At the r2SCAN level, Zn2K2Si8O19 (#5) (remark: signs depend on the cell's orientation) shows a d22 coefficient for second-harmonic generation of -0.32 pm/V, a d23 coefficient for second-harmonic generation of 0.27 pm/V, a d16 coefficient for second-harmonic generation of 0.12 pm/V and a d14 coefficient for second-harmonic generation of -0.01 pm/V.